PET-OMAD-S (machine-learned potential) run on GaAlS3 (Cm, #8) finished: conventional cell volume = 376.4 Å³, number of atoms in the cell = 20
GGA-PBEsol run on Ba2FeNbO6 (P4/mmm) (remark: not the ground state) finished: conventional cell volume (10 atoms) = 130.2 Å³, volume per atom = 13.02 Å³